Compound & Space group & Case & Method & Volume [Å^3/atom] \\
\hline
Ba4CdScRuMoO12 & Pmmn & - & r²SCAN+U+rVV10 & 13.9 \\
Hf2CoNiSi2Ge2 & Pm & Pm configuration, 75% heteroatomic pairs & DFT-PBEsol & 14.5 \\
HfSeS & P-3m1 & 2/2 superlattice & PET-OMAD-S+D3(BJ) (machine-learned potential) & 21.4 \\
Sn3Pb2Si3 & P3m1 & under 1 GPa & DFT-r2SCAN & 29.9 \\
Ca3Pd15Bi2 & P63/mmc & - & BEEF-vdW & 18.2 \\
MnCoIn & I4mm & - & DFT-HSE06 & 16.1 \\
In2Ga2AlAs5 & I-4m2 & - & DFT-r2SCAN & 25.0 \\
VCr & Pm-3m & - & DFT-r2SCAN & 12.1 \\